DFT results

Calculations on AgGaSe$_2$ (Pmn2$_1$) with r²SCAN yield a conventional cell volume (Z = 2) of 201.8 Å³ and a volume per atom of 25.22 Å³.
Calculations on bismuthinite (Bi$_2$S$_3$) with r2SCAN+D3(BJ) yield a conventional cell volume (20 atoms) of 500.4 Å³ and a volume per atom of 25.02 Å³.
With r²SCAN, we obtain for CsRb$_2$MgBr$_5$ (Immm) a conventional cell volume of 672.0 Å³ and a number of formula units Z of 2.
With r²SCAN, we obtain for MgV$_3$N$_4$ (P6$_3$/mmc) a conventional cell volume (16 atoms) of 139.7 Å³.
With MACE-MPA-0 (machine-learned potential), we obtain for Cd$_2$SeTe (R3m) a conventional cell volume (hexagonal axes) of 400.8 Å³ and a number of atoms in the cell of 12.
Calculations on B$_4$NP$_3$ (P3m1) with DFT-LDA yield a conventional cell volume of 79.82 Å³ and a number of atoms in the cell of 8.
With r²SCAN, we obtain for Eu$_4$N$_3$Cl (R-3m) a conventional cell volume (hexagonal axes) of 444.7 Å³, a number of atoms in the cell of 24 and a volume per atom of 18.53 Å³.
With r2SCAN+rVV10, we obtain for Ga$_7$Se$_{10}$ (R32) a conventional cell volume (hexagonal axes) of 2560 Å³ and a number of formula units Z of 6.